r2SCAN predicts that hexagonal Hf6MnIn2 (space group #189) has a log moment slope with log volume of 3.48 and a hydrostatic bulk modulus of 105 GPa.
r2SCAN predicts that PbFCl-type lanthanum sulfofluoride (at a temperature of 300 K) has a cubic forces at classical thermal displacements percent of harmonic of 15, a four phonon percent of heat carrying phonons scattering of 5 and a tunnelling percent of conductivity of 3.
r2SCAN predicts that PtSi2 (space group Fm-3m) (no spin) has a volume of 16.0 Å³/atom.
r2SCAN+rVV10 gives triclinic C16H8S4Se4 (space group #2) a nearest neighbours (C–H) of 1.08 Å, a nearest neighbours (C–C) of 1.37 Å, a nearest neighbours (C–S) of 1.72 Å and a nearest neighbours (C–Se) of 1.90 Å.